rhombohedral La4Zn2Al in No. 166 by r²SCAN → plasma frequency ωp 2.08 eV, rms Fermi velocity ⟨v_F²⟩^(1/2) 2.63 ×10⁵ m/s, ρλ 32.9 ×10⁻¹⁶ Ω m², ωp,min 1.83 eV, maximum Drude plasma frequency 2.19 eV, ρλ product along the best axis 29.6 ×10⁻¹⁶ Ω m²
hexagonal Ti4CuC3 in No. 194 by r²SCAN → plasma frequency ωp 3.19 eV, rms Fermi velocity ⟨v_F²⟩^(1/2) 3.05 ×10⁵ m/s, ρλ 16.5 ×10⁻¹⁶ Ω m², ωp,min 2.66 eV, maximum Drude plasma frequency 3.42 eV, ρλ product along the best axis 14.7 ×10⁻¹⁶ Ω m²
tetragonal Y2AuSb4 in No. 115 by r²SCAN+rVV10 → plasma frequency ωp 5.19 eV, rms Fermi velocity ⟨v_F²⟩^(1/2) 8.42 ×10⁵ m/s, ρλ 16.8 ×10⁻¹⁶ Ω m², ωp,min 2.78 eV, maximum Drude plasma frequency 6.05 eV, ρλ product along the best axis 12.8 ×10⁻¹⁶ Ω m²
orthorhombic Y3Rh3In2Sn in No. 38 by r²SCAN → plasma frequency ωp 3.17 eV, rms Fermi velocity ⟨v_F²⟩^(1/2) 3.69 ×10⁵ m/s, ρλ 19.7 ×10⁻¹⁶ Ω m², ωp,min 2.33 eV, maximum Drude plasma frequency 4.23 eV, ρλ product along the best axis 12.4 ×10⁻¹⁶ Ω m²
tetragonal CrRh4ZnGa2 in No. 123 by r²SCAN → plasma frequency ωp 2.18 eV, rms Fermi velocity ⟨v_F²⟩^(1/2) 1.83 ×10⁵ m/s, ρλ 24.3 ×10⁻¹⁶ Ω m², ωp,min 2.15 eV, maximum Drude plasma frequency 2.20 eV, ρλ product along the best axis 22.0 ×10⁻¹⁶ Ω m²
tetragonal LaPt2Al4Si in No. 129 by r²SCAN → plasma frequency ωp 4.63 eV, rms Fermi velocity ⟨v_F²⟩^(1/2) 6.51 ×10⁵ m/s, ρλ 15.6 ×10⁻¹⁶ Ω m², ωp,min 3.25 eV, maximum Drude plasma frequency 5.18 eV, ρλ product along the best axis 12.6 ×10⁻¹⁶ Ω m²
orthorhombic Y2ScRhPd2Sn3 in No. 38 by r²SCAN → plasma frequency ωp 3.08 eV, rms Fermi velocity ⟨v_F²⟩^(1/2) 4.46 ×10⁵ m/s, ρλ 24.1 ×10⁻¹⁶ Ω m², ωp,min 1.84 eV, maximum Drude plasma frequency 4.64 eV, ρλ product along the best axis 11.4 ×10⁻¹⁶ Ω m²
β-MgPd3 in Pm-3m by r²SCAN → plasma frequency ωp 5.98 eV, rms Fermi velocity ⟨v_F²⟩^(1/2) 4.78 ×10⁵ m/s, ρλ 8.32 ×10⁻¹⁶ Ω m²
orthorhombic Yb2PdGe6 in No. 64 by r²SCAN → plasma frequency ωp 2.19 eV, rms Fermi velocity ⟨v_F²⟩^(1/2) 2.56 ×10⁵ m/s, ρλ 29.1 ×10⁻¹⁶ Ω m², ωp,min 1.80 eV, maximum Drude plasma frequency 2.62 eV, ρλ product along the best axis 21.3 ×10⁻¹⁶ Ω m²
Nb2P5 in Pnma by r²SCAN → plasma frequency ωp 2.50 eV, rms Fermi velocity ⟨v_F²⟩^(1/2) 2.91 ×10⁵ m/s, ρλ 24.9 ×10⁻¹⁶ Ω m², ωp,min 2.38 eV, maximum Drude plasma frequency 2.56 eV, ρλ product along the best axis 22.6 ×10⁻¹⁶ Ω m²
hexagonal Y3C2Bi in No. 194 by r²SCAN → plasma frequency ωp 3.99 eV, rms Fermi velocity ⟨v_F²⟩^(1/2) 4.32 ×10⁵ m/s, ρλ 21.6 ×10⁻¹⁶ Ω m², ωp,min 0.69 eV, maximum Drude plasma frequency 4.86 eV, ρλ product along the best axis 15.1 ×10⁻¹⁶ Ω m²
Y4Ru3Pt in P4/mmm by r²SCAN → plasma frequency ωp 5.26 eV, rms Fermi velocity ⟨v_F²⟩^(1/2) 6.41 ×10⁵ m/s, ρλ 12.4 ×10⁻¹⁶ Ω m², ωp,min 5.19 eV, maximum Drude plasma frequency 5.30 eV, ρλ product along the best axis 12.1 ×10⁻¹⁶ Ω m²
orthorhombic La3FeO7 in No. 63 by r²SCAN+U → plasma frequency ωp 0.98 eV, rms Fermi velocity ⟨v_F²⟩^(1/2) 1.55 ×10⁵ m/s, ρλ 87.2 ×10⁻¹⁶ Ω m², ωp,min 0.60 eV, maximum Drude plasma frequency 1.40 eV, ρλ product along the best axis 50.3 ×10⁻¹⁶ Ω m²
BaLaIn2 in P4/mmm by r²SCAN → plasma frequency ωp 3.78 eV, rms Fermi velocity ⟨v_F²⟩^(1/2) 6.07 ×10⁵ m/s, ρλ 22.5 ×10⁻¹⁶ Ω m², ωp,min 3.13 eV, maximum Drude plasma frequency 4.06 eV, ρλ product along the best axis 18.7 ×10⁻¹⁶ Ω m²
LiBa2OsN4 in P21/m by r²SCAN → plasma frequency ωp 0.98 eV, rms Fermi velocity ⟨v_F²⟩^(1/2) 1.51 ×10⁵ m/s, ρλ 86.4 ×10⁻¹⁶ Ω m², ωp,min 0.45 eV, maximum Drude plasma frequency 1.29 eV, ρλ product along the best axis 48.6 ×10⁻¹⁶ Ω m²
tetragonal Cu2GeTe4 in No. 121 by r²SCAN+rVV10 → plasma frequency ωp 3.57 eV, rms Fermi velocity ⟨v_F²⟩^(1/2) 4.86 ×10⁵ m/s, ρλ 20.5 ×10⁻¹⁶ Ω m², ωp,min 3.43 eV, maximum Drude plasma frequency 3.83 eV, ρλ product along the best axis 18.5 ×10⁻¹⁶ Ω m²